Formula, Space group, Functional, Result
Cs2AgSbCl6, R-3m, r2SCAN+rVV10, volume of the unit cell (hexagonal axes) 1806 Å³; number of atoms in the cell 60; volume per atom 30.10 Å³
Ni5PdTi2, C222, EAM (force field), cell volume V 208.3 Å³; number of formula units Z 2
CuSr2Zn5, Cmcm, r²SCAN, volume of the conventional unit cell (32 atoms) 675.2 Å³; volume per atom 21.10 Å³
Hf4N5Zr, Immm, r²SCAN, cell volume 232.0 Å³; number of formula units Z 2; volume per atom 11.60 Å³
NiPtSi2, Pmn2_1, GGA-PBE, cell volume 111.0 Å³; number of atoms in the cell 8; volume per atom 13.88 Å³
Ag3Au5S4, P-1, r2SCAN+rVV10, conventional cell volume (Z = 1) 256.1 Å³; volume per atom 21.34 Å³
Hf, P6/mmm, GGA-PBEsol, cell volume V (3 atoms) 64.51 Å³
C2MoZr, P4/mmm, MACE-MPA-0 (machine-learned potential), unit cell volume (4 atoms) 46.56 Å³
AgBaGa3, Fmm2, r2SCAN+D4, volume of the unit cell (20 atoms) 452.1 Å³
Bi2OSc4, I4/mmm, MACE-MPA-0 (machine-learned potential), cell volume V (Z = 2) 294.5 Å³
C13H11Cl2N, P-1, r2SCAN+rVV10, unit cell volume (54 atoms) 534.1 Å³
Ba3O4Sr, Amm2, r²SCAN, unit cell volume 415.6 Å³; number of formula units Z 2
Se2Te2TiW, P-6m2, PBE+D3(BJ), volume of the conventional unit cell (Z = 1) 134.3 Å³; volume per atom 22.39 Å³
CaPb4S2Se3, Cm, PET-OMat-S (machine-learned potential), unit cell volume (20 atoms) 564.9 Å³
dibarium trisilicate, P2_1, r²SCAN, unit cell volume (52 atoms) 817.4 Å³
Cs2I3K, P-3m1, MS0, cell volume (6 atoms) 327.8 Å³